{"formula": "CoIr₄Mo₃", "sg": "Cmm2", "xc": "MACE-MPA-0 (machine-learned potential)", "bulk modulus [GPa]": 275}
{"formula": "Ni5Ir", "sg": "C2/m", "xc": "r²SCAN", "bulk modulus [GPa]": 236}
{"formula": "Bi3Sb2Te2", "sg": "C2/m", "xc": "r2SCAN+rVV10", "bulk modulus [GPa]": 39}
{"formula": "SnIn₂Se₄", "sg": "C2/m", "xc": "r2SCAN+rVV10", "bulk modulus [GPa]": 47}
{"formula": "LaY3Te4", "sg": "Cmmm", "xc": "r2SCAN+rVV10", "bulk modulus [GPa]": 66}
{"formula": "Hg₅BeTe₆", "sg": "P3m1", "xc": "PET-OMat-S (machine-learned potential)", "bulk modulus [GPa]": 35}
{"formula": "PtCa₂GeSi₂", "sg": "Fmmm", "xc": "r²SCAN", "bulk modulus [GPa]": 77}
{"formula": "β-ZrSi", "xc": "r²SCAN", "bulk modulus [GPa]": 150}
{"formula": "NbCl₄", "sg": "C2/m", "xc": "r2SCAN+rVV10", "bulk modulus [GPa]": 19}
{"formula": "AlAg₂Mg₄", "sg": "R3̄m", "xc": "r²SCAN", "bulk modulus [GPa]": 54}
{"formula": "MnRb₂Se₂", "sg": "Ibam", "xc": "r2SCAN+rVV10", "bulk modulus [GPa]": 24}
{"formula": "Ga₂In₃AgS₄Se₄", "sg": "P4̄", "xc": "GGA-PBEsol", "bulk modulus [GPa]": 34}
{"formula": "CsSnBO3", "sg": "P213", "xc": "r²SCAN", "bulk modulus [GPa]": 24}
{"formula": "SnAg₂TeS₂", "sg": "Cmc2₁", "xc": "r2SCAN+rVV10", "bulk modulus [GPa]": 51}
{"formula": "ZnGd₂BaO₅", "sg": "Pnma", "xc": "r²SCAN", "bulk modulus [GPa]": 133}
{"formula": "CdBeSe2", "sg": "Pna21", "xc": "r²SCAN", "bulk modulus [GPa]": 64}